With r²SCAN, we obtain for orthorhombic Y3ScO6 (Cmc21) (remark: signs depend on the cell's orientation) a SHG tensor component d33 of -4.28 pm/V, a SHG tensor component d31 of 3.50 pm/V and a SHG tensor component d32 of 1.79 pm/V.
With r²SCAN, we obtain for monoclinic Ba3CuRu2O9 (P21/m) an elastic shear modulus of 50.0 GPa, a Young's modulus E of 130 GPa, a ν of 0.30, a mass density of 6.64 g/cm³, a bulk modulus of elasticity of 108 GPa and a universal elastic anisotropy (A_U) of 0.45.
With r²SCAN, we obtain for hexagonal La3ZnAl3Ge2 (P-62m) a formation energy from the elements of -0.65 eV per atom.
Calculations on a native Sb interstitial in cubic Ga4SbAs3 (P-43m) (in the growth environment that most promotes this defect) with r2SCAN+rVV10 with HSE06 band edges yield a formation energy (charge +3, Fermi level at VBM) of 3.73 eV, a formation energy (charge +2, Fermi level at VBM) of 3.53 eV and a formation energy (charge +1, Fermi level at VBM) of 3.27 eV.
Calculations on a Li dopant on a Zn site in monoclinic Zn3(AsO4)2 (P21/c) (reduced coordinates (0.02, 0.14, 0.61), position 4e) with DD-RSH-CAM (remark: further charges may be stable) yield a transition level ε(0/-1) measured from the VBM of 1.27 eV and a transition level ε(0/-1) measured down from the CBM of 5.46 eV.
Calculations on LiLa2SbO6 (P21/c) with G0W0 with the Bethe-Salpeter equation (from r2SCAN) (remark: estimated for the indirect exciton, with the direct one at 6.72 eV) yield a calculated optical bandgap at the G0W0/BSE level of 6.46 eV.
Calculations on the (110) surface of CeNbO4 (C2/c) (ending in CeO over O) with r2SCAN+U yield a calculated E_g,surf of 1.19 eV.
With r²SCAN, we obtain for tetragonal La2PdCu3Al4 (P-4m2) a hyperbolic bandwidth of 0.00 eV and an avg. Im ε_inter for λ from 800 to 2500 nm of 34.
Calculations on cubic Zr2RhCu (Fm-3m) with r²SCAN yield an average volume per atom of 17.5 Å3/atom.
Calculations on rhombohedral VN (R-3m) with r²SCAN yield an incompressibility of 341 GPa. When VN (B1, Fm-3m) is measured, the bulk modulus is 268 GPa (film on MgO substrate).
Calculations on orthorhombic VRuRhIr (Pmmm) with r²SCAN yield an electronic density of states N(E_F) with SO coupling of 0.74 per eV per atom and a cohesive energy with SOC of 5.97 eV per atom.
With r²SCAN, we obtain for orthorhombic LiPd2O4 (Imma) a m_e* (DOS) of 1.4 m_0, an electron effective density of states (Nc) at 300 K of 4.3e+19 per cm³, an energy offset of the next same-spin conduction band of 0.00 eV, a valence-band hole effective mass of 6.9 m_0, a DOS effective mass m*_DOS (holes) of 6.8 m_0 and an effective density of states in the valence band at 300 K of 4.4e+20 per cm³.